Simulation summary

At the DFT (r2SCAN) level, Hf₃ZrO₈ in P1 shows a Fröhlich polaron constant α of conduction electrons of 3.36, an electron polaron binding energy of 271 meV, a hole–LO-phonon Fröhlich coupling αh of 3.34, a polaron binding energy Ep (holes) of 269 meV and a m_pol (holes) of 5.0 m_0.

According to DFT (r2SCAN), RbNaGeF₆ in P312 has a me* (DOS) of 0.64 m_0, an effective density of states in the conduction band at 300 K of 1.3e+19 cm^-3, an energy separation between the two lowest conduction bands of 3.20 eV, a hole DOS mass mdh of 45 m_0, a valence band effective density of states Nv at 300 K of 7.7e+21 cm^-3 and an energy spacing of the two uppermost valence bands of 0.00 eV.

According to DFT (r2SCAN), CaPt₄Au in F-43m has a σ_abs/V for a small spherical nanoparticle in water at λ = 400–700 nm of 17 μm²/μm³ and a σ_abs/V for a small spherical nanoparticle in water at λ = 700–1350 nm of 4.5 μm²/μm³.

At the r²SCAN+rVV10 level, Na₂SrI₄ in Cmmm shows a modulus of rigidity of 8 GPa and an E-modulus of 21 GPa.

At the r²SCAN+rVV10 level, Ba₂InTiS₅ in Cmc2₁ shows a ratio of bulk to shear moduli (K/G) of 1.73, a longitudinal speed of sound of 4.44 km/s, a transverse elastic wave velocity vt of 2.54 km/s, a Debye sound velocity vD of 2.82 km/s, a θD of 287 K and a theoretical minimum κL of 0.62 W/(m·K).

At the DFT (r2SCAN) level, europium thioaluminate in Cccm shows a net magnetization of 0.50 T.

According to DFT (PBEsol), Zn2CdHgS3Se in Pm (+2.4% biaxial strain in the (001) plane) has a minimum optical phonon frequency ω_min at the Γ point (imaginary modes negative) of 30.11 1/cm.

According to r²SCAN+rVV10, P4₂/mcm AgTaF₆ (102)/P3₁21 GeO₂ (10-11) has a shortest interatomic distance across the interface of 1.74 Å.

According to r²SCAN+U, vanadyl arsenate in Cc has a net magnetic moment μ of 0.00 μB per atom.

At the DFT (r2SCAN) level, LaMgRhSn₂ in P4/nmm shows an electronic density of states at the Fermi level N(EF) of 0.42 per eV per atom.

At the r²SCAN with HSE06 band edges level, the point defect Va(Sr) in SrCu₂GeSe₄ in Ama2 (at the defect's most favorable μ limit) (remark: further charges may be stable) shows an E_form at the VBM (q = -1) of 2.23 eV and an E_form at the VBM (q = -2) of 2.47 eV.

According to DFT (r2SCAN), distrontium rhodate in I4₁/acd has a ΔEf of -2.22 eV atom⁻¹.

At the DFT (r2SCAN) level, LaAu₃Ga₄ in P4/mmm shows a per-atom electron population of the occupied Ga(4s) states of 1.2, a gallium 4s band centre (filled states only, Fermi level at zero) of -6.47 eV, a per-atom electron population of the occupied Ga(4p) states of 2.1 and a gallium 4p band centre (filled states only, Fermi level at zero) of -3.70 eV.

At the DFT (r2SCAN) level, Hf4AuAl3 in Pmm2 shows a bare conduction-electron plasma energy Ep of 4.17 eV, a lowest bare plasma energy over all polarisations of 2.38 eV, a lowest volume plasmon energy Ep of 16.19 eV, a solar absorptance αs (opaque) of 46 %, a T_vis of a 10 nm film of 31 % and a width of the hyperbolic frequency range of 0.00 eV.

At the hybrid DFT (HSE06) level, Sr₂Ce₂O₅ in Pbam shows a calculated band-gap energy of 2.02 eV.

At the DFT (r2SCAN) level, beta-HfMo2O8 in C2/c shows a specific heat c at T = 300 K of 0.402 kJ/(kg K).

According to r²SCAN+rVV10, RbNaTe in P4/nmm has a distance to the convex hull of 0.0 meV per atom, an atomization energy per atom of 2.70 eV atom⁻¹, a ρ of 3.57 g/cm^3 and a formation energy with SOC of -1.201 eV atom⁻¹.

According to r²SCAN+rVV10, K₂GeAs₂ in Ibam has an average net Bader charge per K atom of 0.78 e, an average net Bader charge per Ge atom of 0.42 e and an average net Bader charge per As atom of -0.99 e.

According to r²SCAN+U, LaCuF₅ in C2/c has a distance to the convex hull of 101 meV per atom and a ρ of 4.37 g/cm^3.

According to r²SCAN+rVV10, KLuBeSe₃ in Cmcm has a per-atom electron population of the occupied K(3p) states of 6.0, an occupied K 3p band centre relative to the VBM of -13.41 eV, a per-atom electron population of the occupied Lu(5d) states of 1.9, a per-atom electron population of the occupied Lu(4f) states of 14, an occupied Lu 4f band centre relative to the VBM of -4.17 eV and a per-atom electron population of the occupied Se(4p) states of 4.7.

According to r²SCAN with HSE06 band edges, Y on Ba's site in Ba3AlF9 in Pnma (site 4c at 0.17 0.25 0.54, in the growth that favours it most) (remark: further charges may be stable) has a formation energy (EF = Eg/2) of -1.15 eV.

At the DFT (r2SCAN) level, TaMoN in P4/nmm shows a bandgap calculated with spin–orbit coupling (SOC) of 0.00 eV.

At the DFT (r2SCAN) level, MoNiCu₂ in P4mm shows an average volume per atom of 12.2 Å³/atom.

According to r²SCAN with HSE06 band edges, interstitial H in Ag2InAlO4 in P-3m1 has a charge-state transition level (+/0) referenced to the VBM of 1.99 eV and a charge-state transition level (+/0) under the CBM of 0.06 eV.

At the Boltzmann equation in PET-MAD, on a structure that the potential relaxed and DFT didn't level, AcAs in Fm-3m (temperature: 300) shows a ratio of coherences' conductivity κC to total lattice thermal conductivity at 300 K (Boltzmann equation, machine-learned force field) of 0.00 %, a four-phonon scattering rate normalized to the total rate for heat-carrying phonons at 300 K (BTE with MLP force constants) of 9.0 %, a Λ at κ_cum/κL = 0.5 (MLP-based phonon BTE, 300 K) of 76.0 nm, a lattice thermal conductivity along the a axis at 300 K from the Boltzmann transport equation with a machine learning interatomic potential of 15.37 W/(m·K), a κ_lat along the b axis at 300 K from the phonon Boltzmann equation with a machine-learned potential of 15.37 W/(m·K) and a c-axis κ_lat at 300 K from Boltzmann transport with a machine-learned force field of 15.37 W/(m·K).

At the DFT (r2SCAN) level, HfCoRuAl in F-43m shows a compression modulus of 204 GPa.

According to DFT (r2SCAN), wurtzite MgO in P63mc has an a-axis length of 3.285 Å, a unit-cell edge length c of 5.022 Å, a ρ of 2.852 g/cm^3, an average nearest-neighbor distance of 1.968 Å and an average distance from Mg to its 4 nearest neighbors of 1.972 Å. As measured, MgO (periclase, Fm-3m) has a density of 3.6 g/cm³ (specific gravity).

At the r²SCAN+rVV10 level, Ba₃Zn₂Bi₄ in C2/m shows an interband ε2 at 0.5 eV of 2.7, an interband ε2 at 0.75 eV of 3.9, an interband ε2 at 1 eV of 3.8, an interband ε2 at 1.25 eV of 3.9, an interband ε2 at 1.5 eV of 5.7 and an interband ε2 at 2 eV of 16.

According to r²SCAN shifted to the HSE06 gap, Fe2ZrSi in Fm-3m has a refractive index extrapolated to infinite wavelength of 4.26, a high-frequency relative permittivity of 18.2, a refractive index at 589 nm of 5.43, a direct optical absorption onset E_onset at 1 μm⁻¹ of 2.14 eV, a calculated onset energy in excess of the band gap Eg of 0.03 eV and a direct optical absorption onset E_onset at 10 μm⁻¹ of 2.21 eV.

At the HSE06+SOC level, electrons in ZrMo2O8 in C2/m shows a S (300 K, doping 1e+18 cm⁻³) of -524 μV K⁻¹, a S (300 K, doping 1e+19 cm⁻³) of -328 μV K⁻¹, a S (300 K, doping 1e+20 cm⁻³) of -154 μV K⁻¹ and a S (300 K, doping 1e+21 cm⁻³) of -62 μV K⁻¹.

At the DFT (r2SCAN) level, TlIrF₆ in R-3m shows an atomization energy per atom of 3.64 eV atom⁻¹, a ρ of 6.55 g/cm^3 and a formation energy with SOC of -1.837 eV atom⁻¹.

According to r²SCAN+rVV10, Pnnm In₄Te₃ (100)/P6₃mc MgTe (10-10) has an ideal work of separation of 0.417 J m⁻², a shortest interatomic distance across the interface of 2.83 Å and an interfacial dipole of -0.417 eV.